Computed values

compound  functional  remark  pressure in the simulation cell [GPa]
non-crystalline carbon (density 3.079 g/cm³)  r2SCAN+rVV10  a learned potential made the glass  4.4
non-crystalline SiC0.435N0.739 (density 2.736 g/cm³)  r2SCAN+rVV10  a learned potential made the glass; the glass is under strong stress  -10.9